DFT results

Q: What does MACE-MPA-0 (machine-learned potential) give for U2AsN2 [P-3m1]?
A: The cell volume (5 atoms) is 84.76 Å³.

Task: estimate the GGA-PBEsol result for V4CrSe4 [I4/m].
Answer: cell volume (Z = 2) 290.3 Å³

Task: estimate the r²SCAN result for Sr2Fe4GeP3 [P4mm].
Answer: cell volume (10 atoms) 181.9 Å³

Task: estimate the PET-OMat-S (machine-learned potential) result for WMo3Ta4N4 [I4mm, #107].
Answer: cell volume 301.6 Å³ and number of formula units Z 2

Task: estimate the r2SCAN+D3(BJ) result for MgHg2SnO5 [P3m1].
Answer: cell volume (Z = 1) 122.2 Å³

Task: estimate the r²SCAN result for ZnMg6Ba2 [C2/m, #12].
Answer: cell volume (Z = 2) 532.1 Å³

Task: estimate the r2SCAN+rVV10 result for Sc3KSe4 [P63/mmc, #194].
Answer: cell volume (16 atoms) 364.3 Å³ and volume per atom 22.77 Å³

Q: What does PET-OMat-S (machine-learned potential) give for ZnAuZr2 [I4/mmm, #139]?
A: The cell volume is 153.6 Å³, the number of atoms in the cell is 8 and the volume per atom is 19.20 Å³.

Task: estimate the r²SCAN result for Ni4Zr2ScGe2Si2 [Immm, #71].
Answer: cell volume (22 atoms) 320.1 Å³ and volume per atom 14.55 Å³

Task: estimate the LDA result for Al4SbAs3 [Amm2, #38].
Answer: cell volume 381.0 Å³ and number of formula units Z 2

Q: What does r²SCAN give for WRh2 [Fmmm]?
A: The cell volume (12 atoms) is 173.1 Å³.

Task: estimate the EAM (force field) result for CoMo2 [Fm-3m, #225].
Answer: cell volume 205.4 Å³ and number of formula units Z 4